Simulation summary

DFT (r2SCAN) predicts that the ordered SrIn₀.₅Al₁.₅(001) surface [Cm, no. 8] (outermost layer Sr, subsurface In) has a work function φ of 2.89 eV.
DFT (LDA) gives the HfCoSi₂(001) surface [Cmcm, no. 63] (film thickness 7.8 Å) a work function φ of 4.59 eV.
DFT (r2SCAN) gives the (100) surface of Pd5S2 [C2/c] (ending in half a plane of Pd over Pd and S) a work function φ of 5.24 eV.
r2SCAN+rVV10 gives the V₅Te₈(111̄) surface [C2/m, no. 12] (outermost layer 2 Te, subsurface V₂Te₂) a work function φ of 5.06 eV.
DFT (PBEsol) predicts that the Zr₂Ru₆B(211) surface [Fm3̄m, no. 225] has a work function φ of 4.42 eV.
r2SCAN+D3(BJ) gives a nanosheet of Ti₂Sn₃SSe₉ [Cm, no. 8] (1 ML) (remark: doubtful) a work function φ of 6.02 eV.
DFT (r2SCAN) gives the SrPdIn₄(010) surface [Cmcm, no. 63] (outermost layer 2 In, subsurface In) a work function φ of 4.10 eV.
DFT (r2SCAN) predicts that the WC-type NbN(101̄1) surface [P6̄m2, no. 187] (outermost layer N, subsurface Nb) has a work function φ of 3.30 eV. When NbN (phase not stated) is measured, the work function is 3.92 eV.
r2SCAN+rVV10 gives the (0001) surface of BiNi2Te2 [P63/mmc] (no spin) a work function φ of 4.92 eV.
r2SCAN+rVV10 predicts that the LaGaTe₂(010) surface [Cmcm, no. 63] has a work function φ of 4.33 eV.
DFT (r2SCAN) predicts that the Mg₆In₅Sn(011) surface [Immm, no. 71] (outermost layer half a layer of Sn, subsurface Mg) has a work function φ of 3.84 eV.
DFT (r2SCAN) predicts that the Nb₂SnC MAX phase(101̄2) surface has a work function φ of 3.67 eV.